{"formula": "Zn11Cs8GeS16", "sg": "P1", "case": "Li_Zn", "xc": "the study of a defect (r2SCAN, against HSE06's band edges, with one trapped carrier's self-interaction removed)", "dopant defect formation energy with EF at the centre of the gap [eV]": -0.50}